Computed values

Q: What does r2SCAN+rVV10 give for Hg$_2$SnSe$_4$ (No. 121)?
A: The formation enthalpy is -0.3 eV per atom.

In experiments on TiS3 (P21/m), the density is 3.25 g/cm³ (x-ray).
Q: What does r2SCAN+D4 give for TiS3 (P21/m)?
A: The crystallographic density D$_x$ is 3.20 g/cm3 and the energy relative to competing phases is -22 meV per atom.

Q: What does PBEsol give for RbO$_3$Cl (No. 160)?
A: The lowest optical-branch frequency at the BZ center (negative for an imaginary mode) is 74.17 cm⁻¹.

Task: estimate the HSE06 result for SbAsI4Br2 (P1).
Answer: calculated minimum vertical gap between the valence and conduction bands 2.87 eV